Calculated properties

With PBEsol, we obtain for Cd<sub>4</sub>Zn<sub>4</sub>Se<sub>7</sub>Te (P3m1) a unit-cell volume of 414.8 Å³ and a number of atoms in the cell of 16.
With r2SCAN, we obtain for Rh<sub>2</sub>MoO<sub>6</sub> (P2) a volume of the conventional unit cell (18 atoms) of 189.5 Å³ and a volume per atom of 10.53 Å³.